Calculated properties

* CsSm2CuSe4 (Cmcm): hybrid DFT (HSE06) highest Γ-point phonon frequency without LO–TO splitting (HSE06) 199 cm⁻¹, HSE06 Raman efficiency of the most intense line above 50 cm⁻¹ 213.3 10⁻⁹ per cm and steradian, total Raman scattering efficiency above 50 cm⁻¹ (HSE06, LO modes excluded) 1301.6 10⁻⁹ per cm and steradian, area of the dominant Raman line normalised to that of the whole spectrum, from the HSE06 hybrid functional 16 %